First-principles data

[r2SCAN with HSE06 band edges] Sr5Ge3 on SiGe(110): barrier height Φ_Bn = 0.65 eV, barrier height Φ_Bp = 0.39 eV
[r²SCAN] ZrNiAl3 (P2_1/m): unscreened intraband plasma energy = 3.70 eV, minimum Drude plasma frequency over polarization directions = 2.65 eV, lowest plasmon excitation energy = 16.62 eV, absorptance averaged over the solar spectrum in the opaque limit = 45 %, luminous transmittance T_lum for a 10 nm thin film = 22 %, energy width ΔE of the hyperbolic window = 0.00 eV
[r2SCAN+rVV10 shifted to the HSE06 gap] LiI2Br (P1): computed absorption onset relative to the band gap = 0.51 eV, photon energy hν at the 10 per micron onset of direct absorption = 2.59 eV, α_dir(589 nm) = 0.068 per μm, ideal solar conversion efficiency of a 0.5 micron thick PV cell without phonon-assisted absorption = 12.5 %
[r²SCAN] Y3Mg3CuAuAl (P-6): ρλ product along the least favorable axis = 70.6 ×10⁻¹⁶ Ω m²
[r²SCAN] LaYCu6Ga4Rh4O24 (P23): formation energy from the elements = -1.52 eV/atom
[r²SCAN] TaRhPd2 (P4/mmm): formation energy from the elements = -0.51 eV/atom
[r2SCAN+rVV10] SbTe3 (Pmmm): real dielectric function ε_1(633 nm) = -33, imaginary part of the dielectric function at 633 nm = 12
[r²SCAN] RbRuAsO6 (P312): magnitude of C_Q(Ru) = 452 MHz, highest Ru NQR frequency = 136 MHz, arsenic electric field gradient (V_zz) = 1.29 ×10²¹ V/m², asymmetry parameter of the electric field gradient at As = 0.00, magnitude of C_Q(As) = 9.68 MHz, highest As NQR frequency = 4.84 MHz
[HSE06] CePuO4 (R-3m): computed band-gap energy = 2.52 eV
[PBEsol] Chevrel-phase CoMo3S4 (P-1): maximum atomic magnetic moment μ_max = 0.84 Bohr magnetons, magnetisation μ_0M = 0.00 T, modulus of the electron spin polarization P(E_F) = 0.00 %, energy gain of the FM state over the most stable alternative spin configuration = -17 meV per magnetic atom
[r²SCAN] Sc2Zn6Ge3 (P-62m): Im ε_inter at ħω = 3 eV = 25, Im ε_inter at ħω = 5 eV = 10
[r2SCAN+rVV10 with HSE06 band edges] Pmn21 Cu2MgSiSe4(110) on P63mc AlN(10-10): hole barrier from Cu2MgSiSe4 into AlN = 2.19 eV, electron barrier from AlN into Cu2MgSiSe4 = -1.34 eV